DFT results

orthorhombic calcium bromide
functional: vdW-DF-cx
unit cell volume: 191.9 Å³
number of formula units Z: 2

Sc4Ga2AlBN8 in P1
functional: r2SCAN meta-GGA
cell volume (16 atoms): 175.3 Å³

Hf4ZrS5Se5 in Cm
functional: rVV10
volume of the conventional unit cell: 728.9 Å³
number of formula units Z: 2

Cd4BeTe5 in R3m
functional: HSE06 hybrid DFT
conventional cell volume (hexagonal axes): 981.1 Å³
number of atoms in the cell: 30

CaLa2O4 in Fd-3m
functional: CAM-B3LYP
unit cell volume (56 atoms): 1052 Å³
volume per atom: 18.79 Å³

NbSe2Cl2 in P-1
functional: r²SCAN+D3(BJ)
volume of the unit cell (10 atoms): 237.5 Å³

Ba5SrS2Se4 in C2/m
functional: SevenNet-l3i5 (machine-learned potential)
volume of the unit cell: 843.6 Å³
number of atoms in the cell: 24

La4BiAsTe2 in P2/m
functional: r²SCAN+rVV10
unit cell volume (8 atoms): 266.8 Å³